Simulation summary

## NIBr [C2/m, no. 12]
r2SCAN+rVV10 results
D_calc: 3.70 g/cc
energy relative to competing phases: 31 meV per atom
cohesive energy: 2.61 eV per atom